Calculated properties

Within r2SCAN+rVV10, C15H15NO4 (space group P-1) is found to have a N 2p PDOS per atom integrated over occupied states of 3.6 and a nitrogen 2p band centre (filled states only, valence band top at zero) of -4.45 eV.
Ag$_{5}$CsCl$_{8}$ (space group P$\bar{1}$) was studied in r2SCAN+rVV10, where its Cs 5p PDOS per atom integrated over occupied states equals 6.0, its cesium 5p band centre (filled states only, valence band top at zero) equals -7.48 eV, its Ag 4d PDOS per atom integrated over occupied states equals 9.7, its silver 4d band centre (filled states only, valence band top at zero) equals -2.66 eV, its Cl 3p PDOS per atom integrated over occupied states equals 5.6 and its chlorine 3p band centre (filled states only, valence band top at zero) equals -2.87 eV.
Within r2SCAN meta-GGA, PtY$_{6}$P$_{2}$Se$_{3}$ (space group C2/m) is found to have an Y 4d PDOS per atom integrated over occupied states of 2.0, a Pt 5d PDOS per atom integrated over occupied states of 9.0, a centre of gravity of the occupied Pt 5d states with respect to the Fermi energy of -3.71 eV, a P 3p PDOS per atom integrated over occupied states of 4.0, a centre of gravity of the occupied P 3p states with respect to the Fermi energy of -3.20 eV and a Se 4p PDOS per atom integrated over occupied states of 4.7.
Within r2SCAN meta-GGA, Pd$_{9}$NbSc$_{2}$ (space group P4/mmm) is found to have a Sc 3d PDOS per atom integrated over occupied states of 1.7, a centre of gravity of the occupied Sc 3d states with respect to the Fermi energy of -2.67 eV, a Nb 4d PDOS per atom integrated over occupied states of 4.0, a centre of gravity of the occupied Nb 4d states with respect to the Fermi energy of -3.31 eV, a Pd 4d PDOS per atom integrated over occupied states of 9.3 and a centre of gravity of the occupied Pd 4d states with respect to the Fermi energy of -3.09 eV.